Simulation summary

| crystal | space group | theory | result |
|---|---|---|---|
| Pd2ZnAl8 | C2/m | r2SCAN | volume of the conventional unit cell 346.9 Å³; number of formula units Z 2 |
| cesium cadmium lead fluoride (Cs$_{2}$CdPbF$_{6}$) | Fm-3m | PBEsol | cell volume (Z = 4) 796.9 Å³ |
| Be$_{7}$Si$_{2}$O$_{11}$ | C222 | r2SCAN | volume of the conventional unit cell (Z = 4) 637.6 Å³ |
| ScIrCoAl intermetallic | I-4m2 | PBEsol | conventional cell volume (Z = 2) 111.1 Å³ |
| Sr2NbRuO6 | I4/m | r2SCAN | volume of the conventional unit cell (20 atoms) 252.0 Å³ |
| In$_{2}$Ga$_{4}$AlAsSb$_{6}$ | Cm | r2SCAN | unit-cell volume 829.8 Å³; number of atoms in the cell 28 |
| potassium strontium bismuth oxide (KSrBi$_{2}$O$_{6}$) | I-42m | r2SCAN | unit cell volume 300.2 Å³; number of formula units Z 2 |
| uranium calcium oxide (UCaO$_{4}$) | R-3m | PBEsol | cell volume (hexagonal axes, 18 atoms) 225.0 Å³ |
| TaNb$_{2}$B$_{3}$O$_{12}$ | I4$_{1}$/amd | r2SCAN | cell volume 637.9 Å³; number of atoms in the cell 72 |
| Al$_{4}$AsSb$_{3}$ | P-43m | r2SCAN | volume of the unit cell 221.7 Å³; number of formula units Z 1; volume per atom 27.71 Å³ |
| Mn3Ge | P63/mmc | PBEsol | conventional cell volume (8 atoms) 91.98 Å³ |
| Bi$_{3}$CuGe$_{5}$MoO$_{18}$ | P1 | r2SCANh | volume of the unit cell 447.2 Å³; number of atoms in the cell 28 |
| SrMg2P2O8 | R-3 | PBEsol | unit cell volume (hexagonal axes) 436.7 Å³; number of atoms in the cell 39 |
| SiP | P4$_{2}$/m | r2SCAN | cell volume (Z = 4) 168.6 Å³; volume per atom 21.08 Å³ |
| ordered PbTe$_{0.5}$Se$_{0.5}$ | Pmc2$_{1}$ | vdW-DF-C09 | cell volume 253.5 Å³; number of atoms in the cell 8 |
| Zr2GeN | P63/mmc | HSE06 | unit cell volume 125.2 Å³; number of atoms in the cell 8 |